rhombohedral KNaSn2Cl6 (R3) by r²SCAN+rVV10 => total magnetic moment 0.00 μB/formula unit
rhombohedral MgFe2Al2GeV2O12 (R3) by r²SCAN+U => total magnetic moment 6.0 μB per formula unit
orthorhombic NbCr2Rh3 (Pmma) by GGA-PBE => total spin moment 0.00 μB/formula unit
rhombohedral Sc4HfCN4 (R-3m) by r2SCAN meta-GGA (remark: the magnetic order is undecided) => total spin moment per formula unit 0.15 μB
Sc2MoB6 (R-3m) by r2SCAN meta-GGA => net magnetisation 0.00 μB per formula unit
orthorhombic Ca3MgO4 (Cmmm) by r2SCAN meta-GGA => magnetic moment 0.00 μB per formula unit
SrC3 (C2/m) by r²SCAN+rVV10 => magnetic moment per formula unit 0.00 μB
rhombohedral Eu2PI (R-3m) by HISS => total spin moment per formula unit 14.0 μB
monoclinic Dy6IrSe5 (C2/m) by r2SCAN meta-GGA (remark: 4f moments left out) => magnetic moment per formula unit 0.00 μB
trigonal AlS2 (P-3m1) by rev-vdW-DF2 => magnetic moment per formula unit 0.00 μB
trigonal Ba2Sr2BeO5 (P-3m1) by r2SCAN meta-GGA => magnetic moment per formula unit 0.00 μB
CeTiGe (I4/mmm) by GGA-PBEsol => magnetic moment per formula unit 1.02 μB
tetragonal ThZn11 (I41/amd) by r2SCAN meta-GGA => total spin moment 0.00 μB per formula unit
tetragonal LiLuF4 by HSE06 hybrid DFT => net magnetic moment 0.00 μB/formula unit
tetragonal KNi4P3 (P4/mmm) by r2SCAN meta-GGA => net moment per formula unit 0.00 μB
tetragonal CoPd4In5 (P4/mmm) by PBEsol+SOC (remark: another spin order may be lower) => magnetic moment 0.53 μB/formula unit
cubic Dy3PbB (Pm-3m) by r2SCAN meta-GGA (remark: 4f moments left out) => total spin moment 0.00 μB per formula unit
rhombohedral Mn3Sn2 (R-3m) by r2SCAN meta-GGA => magnetic moment per formula unit 0.00 μB
tetragonal Mo4CrMn3 (P4/mmm) by BEEF-vdW (remark: doubtful; another spin order may be lower) => total magnetic moment per formula unit 3.90 μB
monoclinic LiPuO2 (P21/c) by r2SCAN meta-GGA => total magnetic moment 5.0 μB/formula unit
orthorhombic K2NiTe2 (Immm) by r²SCAN+rVV10 => net magnetic moment 0.00 μB per formula unit
cubic TiRuFeAl (F-43m) by GGA-PBEsol (remark: other calculations of this phase find no net moment) => net magnetic moment per f.u. 0.77 Bohr magnetons
monoclinic Co15RuAl15B (Cm) by r2SCAN meta-GGA => total magnetic moment 0.28 μB/formula unit
rhombohedral AlMoO3 (R-3) by HSE06 hybrid DFT => net moment 0.00 μB/formula unit